First-principles data

cubic WNiEuSrO₆ in F4̄3m, #216
functional: r2SCAN+U
volume of the conventional unit cell: 490.8 Å³
number of formula units Z: 4

monoclinic Be₃BPON₄ in P2₁, #4
functional: r2SCAN+rVV10
unit-cell volume (Z = 2): 143.6 Å³

cubic CuWK₂F₆ in Fm3̄m, #225
functional: PBEsol
volume of the unit cell (Z = 4): 599.8 Å³
volume per atom: 15.00 Å³

Ca3MgO4 in Cmmm
functional: r2SCAN0
unit-cell volume: 200.8 Å³
number of formula units Z: 2

hexagonal Pt₂NiHo₃Ge₃ in P6̄2m, #189
functional: PBE
volume of the unit cell: 169.9 Å³
number of formula units Z: 1
volume per atom: 18.88 Å³

tetragonal AlZn₂CuS₄ in I4̄, #82
functional: r2SCAN+D4
unit cell volume: 299.8 Å³
number of formula units Z: 2

tetragonal BiMnK in P4/nmm, #129
functional: r2SCAN+rVV10
unit cell volume (6 atoms): 183.8 Å³
volume per atom: 30.63 Å³

monoclinic AlGa₂P₂Sb in Cm, #8
functional: r2SCAN
unit cell volume (12 atoms): 274.9 Å³

monoclinic SnCs₂O₂ in P2₁/c, #14
functional: r2SCAN+rVV10
cell volume V (20 atoms): 549.2 Å³

monoclinic MoNiSr₂O₆ in C2/m, #12
functional: HSE06
conventional cell volume (Z = 2): 242.4 Å³

monoclinic Bi₃Rb₃Te₂SSe₃ in Cm, #8
functional: r2SCAN
cell volume (Z = 2): 816.5 Å³

rhombohedral SnPbTe₂ in R3m, #160
functional: HSE06
conventional cell volume (hexagonal axes): 419.7 Å³
number of atoms in the cell: 12
volume per atom: 34.98 Å³

monoclinic In₃YN₄ in C2/m, #12
functional: PBEsol
unit cell volume (32 atoms): 416.3 Å³

rhombohedral AlCdPS in R3m, #160
functional: LDA
unit cell volume (hexagonal axes, Z = 3): 258.9 Å³

tetragonal CaSr₃S₄ in P4/mmm, #123
functional: MACE-MPA-0 (machine-learned potential)
conventional cell volume (8 atoms): 214.2 Å³

triclinic Zn₂CdMg₃Se₆ in P1, #1
functional: r2SCAN+rVV10
volume of the unit cell (Z = 1): 301.7 Å³
volume per atom: 25.15 Å³

Cs2SnCl2I2 in I4/mmm
functional: PET-OMAD-S+D3(BJ) (machine-learned potential)
unit cell volume: 542.1 Å³
number of atoms in the cell: 14

Hf2Zr2TiN5 in R-3m
functional: MACE-MPA-0 (machine-learned potential)
volume of the unit cell (hexagonal axes): 345.5 Å³
number of atoms in the cell: 30

monoclinic Ga₅P₃NAs in Cm, #8
functional: PET-MAD-S 1.6 (machine-learned potential)
unit cell volume: 371.9 Å³
number of atoms in the cell: 20

rhombohedral SnBi₂S₄ in R3̄m, #166
functional: r2SCAN
cell volume V (hexagonal axes): 557.6 Å³
number of atoms in the cell: 21

tetragonal Mo₄WSi₃ in I4/mcm, #140
functional: PBEsol
unit cell volume (Z = 4): 451.4 Å³
volume per atom: 14.11 Å³

B20 AlPt
functional: SevenNet-l3i5 (machine-learned potential)
cell volume (8 atoms): 118.9 Å³

rhombohedral HgMgTe₂ in R3m, #160
functional: SevenNet-l3i5 (machine-learned potential)
cell volume V (hexagonal axes, 12 atoms): 432.2 Å³
volume per atom: 36.02 Å³

rhombohedral Mg₂Cd₃Se₂Te₃ in R3m, #160
functional: MACE-MPA-0+D3(BJ) (machine-learned potential)
unit cell volume (hexagonal axes): 954.0 Å³
number of formula units Z: 3
volume per atom: 31.80 Å³

Ni3Zn in Pmmn
functional: r2SCAN
unit cell volume (Z = 2): 88.32 Å³
volume per atom: 11.04 Å³

LaOBr in P4/nmm
functional: r2SCAN+rVV10
unit cell volume (Z = 2): 127.3 Å³

bixbyite Gd₂O₃
functional: RPBE
unit-cell volume: 1313 Å³
number of formula units Z: 16

cubic Zn₇Cu in Fm3̄m, #225
functional: r2SCAN
cell volume V (32 atoms): 439.6 Å³

orthorhombic AlGa₃PAs₃ in Amm2, #38
functional: r2SCAN
volume of the conventional unit cell: 354.3 Å³
number of formula units Z: 2

monoclinic SnSi₃C₂Ge₂ in Cm, #8
functional: PET-OMAD-S (machine-learned potential)
conventional cell volume: 252.7 Å³
number of atoms in the cell: 16
volume per atom: 15.79 Å³

AuGe4 in Ccce
functional: HSE03
volume of the unit cell: 381.0 Å³
number of formula units Z: 4

SrAuSi3 in I4mm
functional: PBE
cell volume: 197.1 Å³
number of atoms in the cell: 10
volume per atom: 19.71 Å³